First-principles data

InAlO3 (P63/mmc, No. 194) by GGA-PBE -> volume of the unit cell 112.4 Å³, number of formula units Z 2
SrCaRu2O6 (Amm2) by GGA-PBE -> volume of the conventional unit cell 240.3 Å³, number of atoms in the cell 20
Y5I8 (C2/m) by r²SCAN+rVV10 -> unit cell volume (26 atoms) 961.7 Å³, volume per atom 36.99 Å³
Ni5Sn (Cmmm, No. 65) by r²SCAN -> unit cell volume 142.9 Å³, number of atoms in the cell 12, volume per atom 11.91 Å³
K2ZrWN4 (I-4, No. 82) by r²SCAN -> volume of the conventional unit cell 298.1 Å³, number of formula units Z 2
VTaNbC3 (P3m1, No. 156) by GGA-PBEsol -> cell volume V 61.64 Å³, number of formula units Z 1, volume per atom 10.27 Å³
EuYCo2O6 (Pmc21, No. 26) by r²SCAN -> volume of the conventional unit cell 208.6 Å³, number of atoms in the cell 20
Co6Zn2CdSi3 (Cmmm) by GGA-PBEsol (remark: doubtful: it relaxed to a cell whose proportions differ from the given one's by over 8%) -> cell volume V 271.6 Å³, number of atoms in the cell 24
MgZr6Sb2 (P-62m, No. 189) by r²SCAN -> unit cell volume 204.5 Å³, number of formula units Z 1
ThGeTe (I4/mmm, No. 139) by r²SCAN+rVV10 -> cell volume 325.0 Å³, number of atoms in the cell 12, volume per atom 27.08 Å³
InHCl (I4/mmm, No. 139) by HSE (remark: doubtful: two programs disagree under PBEsol) -> cell volume V 368.4 Å³, number of atoms in the cell 12, volume per atom 30.70 Å³
Rb3Pm2ErO6 (C2/m, No. 12) by r²SCAN -> conventional cell volume 428.6 Å³, number of atoms in the cell 24, volume per atom 17.86 Å³
ZnAl2GeO6 (P-3m1, No. 164) by PBE+D3(BJ) -> conventional cell volume (Z = 1) 107.5 Å³
BaPbF4 (R-3m) by SevenNet-l3i5 (machine-learned potential) -> volume of the conventional unit cell (hexagonal axes) 346.8 Å³, number of atoms in the cell 18, volume per atom 19.27 Å³
CdHg3SSe2Te (Cm, No. 8) by GGA-PBEsol -> unit cell volume 464.9 Å³, number of formula units Z 2
W2N (ditungsten nitride) (P-31m, No. 162) by MACE-MPA-0 (machine-learned potential) -> volume of the conventional unit cell 112.9 Å³, number of formula units Z 3, volume per atom 12.54 Å³